First-principles data

Tl3Al3Se4Te2 (Cm) by r²SCAN+D3(BJ) -> computed Eg 0.20 eV
strontianite (strontium carbonate) (Pnma) by r2SCAN meta-GGA -> vibrational Helmholtz energy A_vib at 50 K 97 meV atom⁻¹, vibrational Helmholtz energy A_vib at 100 K 96 meV atom⁻¹, vibrational Helmholtz energy A_vib at 200 K 85 meV atom⁻¹, vibrational Helmholtz energy A_vib at 298 K 68 meV atom⁻¹, vibrational Helmholtz energy A_vib at 600 K -15 meV atom⁻¹, vibrational Helmholtz energy A_vib at 1000 K -175 meV atom⁻¹
orthorhombic Mn₂GaSi (Cmmm) by r2SCAN meta-GGA -> density of states within about 0.4 eV of the Fermi energy 0.437 states/eV per atom, spin polarisation in the vicinity of the Fermi level -11.91 %, maximum local spin moment 2.627 Bohr magnetons
Ag2GaBS4 (I-4) by r2SCAN meta-GGA -> E_form -0.48 eV/atom
monoclinic ZrBr₂Cl₆ (C2/c) by r²SCAN+rVV10 shifted to the HSE06 gap -> static index of refraction (electronic only) 1.98, optical dielectric constant 3.92, real part of the complex refractive index at 589 nm 2.06, birefringence in the long-wavelength limit 0.362, optical anisotropy Δn (589 nm) 0.430, reciprocal dispersive power 16
orthorhombic Ti₃SnC (Cmcm), (001) slab, TiSn-terminated, with Ti beneath by r2SCAN meta-GGA -> E_vac − EF 4.12 eV
F-43m GaSb(110) on a F-43m ZrCoBi(110) substrate, fit 2 by r²SCAN+rVV10 -> work of separation W_sep 1.65 J/m2, shortest distance across the interface 2.33 Å, interface dipole 0.621 eV
Mn2P5O15 (P2/c) by r²SCAN+U -> electronic density of states at the Fermi level N(EF) 0.13 per eV per atom
orthorhombic Ba₂RhPdIn₆ (Immm) by r2SCAN meta-GGA -> hyperbolic window width 0.00 eV, mean imaginary dielectric constant ε₂ due to interband transitions at wavelengths of 800 to 2500 nm 34
Nb6MnGa (Pm-3) by r2SCAN meta-GGA -> TC 668 K, MFA critical temperature Tc 806 K, asymptotic Curie temperature 806 K, bandwidth of the spin-wave dispersion 173 meV
YAl2CNO (R-3m), on the lattice of ScAl2CNO by MACE-MPA-0 (machine-learned potential) (remark: without LO-TO splitting) -> highest optical phonon frequency at Γ 795 cm^-1
Na8ZnMn2O3F8 (P3m1) by r²SCAN+U -> calculated density 3.40 g cm⁻³, decomposition energy (negative if stable) 25 meV atom⁻¹
orthorhombic Fe₃Pd₄Pt (Pmma) by r2SCAN meta-GGA -> mean Fe Bader volume 11.0 Å^3, mean Pd Bader volume 15.7 Å^3, mean Pt Bader volume 17.3 Å^3
Nb4GaC2 (Cmcm) by r²SCAN with the coupling to phonons -> γ (r2SCAN, with SOC correction if any) 9.38 mJ/(mol K²)
rhombohedral Sc₄Pd₂AuZn (R-3m), (0001) slab, Au-terminated, with Sc beneath and, on the other side, Sc-terminated, with Pd beneath by r2SCAN meta-GGA -> average surface energy of the two slab faces 1.37 J/m2, tensile surface stress averaged over both faces and all in-plane directions 1.7 N/m
tetragonal MoNi₃Pt₁₂ (P4/mmm) by r2SCAN meta-GGA -> absolute value of the spin moment μS at the Mo site (SOC included) 0.36 Bohr magnetons
monoclinic UB₄O₈ (C2/c) by r²SCAN+U -> effective valence band density of states (300 K) 9.5e+19 per cm³, energy offset ΔE to the next same-spin valence band 0.31 eV, ΔE to VB top of opposite spin 1.60 eV
SrTiN2 (P4/nmm), O on N's site, site 2c at 0.25 0.25 0.68, in the growth that favours it most by r²SCAN with HSE06 band edges (remark: further charges may be stable) -> E_form at the VBM (q = +1) -1.55 eV, E_form at the VBM (q = 0) 0.40 eV
C14H17NO3 (Cc) by r²SCAN+rVV10 shifted to the HSE06 gap -> index of refraction at 589 nm for light polarized 25° from the c-axis 1.63, refractive index along the b axis at 589 nm 1.83, n (λ = 589 nm, E at 31° to a) 1.88
monoclinic LaMnSe₃ (P2₁/c) by r²SCAN+rVV10 -> elastic modulus c11 87.4 GPa, elastic modulus c12 37.5 GPa, elastic modulus c13 41.3 GPa, elastic modulus c22 50.0 GPa, elastic modulus c23 32.6 GPa, elastic modulus c33 89.7 GPa
crystalline HfW on amorphous Al2O3 by r²SCAN with HSE06 band edges (remark: a learned potential made the glass; doubtful) -> p-type Schottky barrier 4.721 eV
Al3As2Bi (Imm2) by r2SCAN meta-GGA -> lowest q = 0 optical phonon frequency ν_opt (minus sign if imaginary) 63.64 cm^-1
orthorhombic SbTe₂ (Cmce) by r²SCAN+rVV10 -> volume-normalised absorption cross-section of a small spherical particle in water over 400–700 nm 9.9 μm²/μm³, volume-normalised absorption cross-section of a small spherical particle in water over 700–1350 nm 4.1 μm²/μm³
Cmcm HfSi2(010) on Pmc21 AlGaN2(010) [wurtzite (10-10)] by r²SCAN+rVV10 with HSE06 band edges (remark: this method failed a lab check: a barrier's change between two metals on one substrate) -> n-type Schottky barrier 1.29 eV, p-type Schottky barrier 3.09 eV